Cu2 V1 in P6/mmm, no. 191
functional: DFT (r2SCAN)
remark: The state that began with all its spins parallel has lost its moments, and lies 60 meV per spin above this order in r2SCAN, which is far less than parallel spins do in the model. So its spins don't follow the model, and none of these values can be relied on
avg. spin mag. moment per V (own + induced): 1.12 Bohr magnetons

Cr1 F1 O1 in P21/c, no. 14
functional: r2SCAN+U
avg. spin mag. moment per Cr (own + induced): 3 Bohr magnetons

K2 O6 Os1 Pa1 in Fm-3m, no. 225
functional: DFT (r2SCAN)
avg. spin mag. moment per Os (own + induced): 2.81 Bohr magnetons

Ag1 O4 Te1 in Pca21, no. 29
functional: DFT (r2SCAN)
avg. spin mag. moment per Ag (own + induced): 0.70 Bohr magnetons